PrInSe2 in Amm2 | PBEsol (remark: another spin order may be lower) | magnetic moment: 2.09 μB/formula unit
chalcopyrite silver indium sulfide | HSE06 | magnetic moment: 0.00 μB/formula unit
AgRhPuO6 in C2/c | r2SCAN | magnetic moment: 1.29 μB/formula unit
HfVS4 in P2/m | BEEF-vdW (remark: doubtful: it relaxed to a cell whose proportions differ from the given one's by over 8%) | magnetic moment: 1.00 μB/formula unit
Li6Cu4Zn4BeSi5S20 in I-4 | r2SCAN | magnetic moment: 0.00 μB/formula unit
NaBe2(BO3)Cl2 in R32 | r²SCAN+rVV10 | magnetic moment: 0.00 μB/formula unit
Zr2CuGe4 in Cmcm | r2SCAN | magnetic moment: 0.00 μB/formula unit
CuMo2O7 in P2/c | r2SCAN | magnetic moment: 0.00 μB/formula unit